[r2SCAN+rVV10] K2PtCl6(100) on top of Cu2CdSiSe4(110): work of separation = 0.22 J/m², shortest distance across = 2.68 Å, interface dipole = -1.12 eV
[r²SCAN] NpScLi2O6 (R3), 237Np Mössbauer spectrum: isomer shift against NpAl2 (Np) = -85 mm/s, quadrupole coupling (Np) = -1.82 mm/s, field gradient Vzz (Np) = -0.93 ×10²¹ V/m², field gradient's asymmetry (Np) = 0.00
[r2SCAN+rVV10] Cs3Sn2I9 (P-3m1): sunlight absorbed by an opaque piece = 82 %, daylight through a 10 nm film = 88 %, width of hyperbolic range = 0.21 eV, mean interband ε2 from 800 to 2500 nm = 3.9
[HSE06] Mg2TaVO6 (R3): calculated band gap = 3.1 eV
[r2SCAN+U] NpRbCsBr6 (P-31c): magnetisation = 0.088 T
[r2SCAN shifted to the HSE06 gap] W3Lu2O12 (C2/c): onset of direct absorption at 1 per μm = 5.39 eV, calculated onset above band gap = 0.15 eV, onset of direct absorption at 10 per μm = 5.58 eV, direct absorption at 589 nm = 0.00 per μm, efficiency of an ideal solar cell 0.5 μm thick by direct absorption = 0.0 %
[r²SCAN] ZnCuLaP2 (P3m1): nearest neighbours (Zn–P) = 2.40 Å, nearest neighbours (Cu–P) = 2.43 Å, nearest neighbours (La–P) = 2.91 Å
[r²SCAN] GaAsO4 (I-4): hole mass (in the ab plane) = 7.2 m_e, hole mass (along c) = 7.7 m_e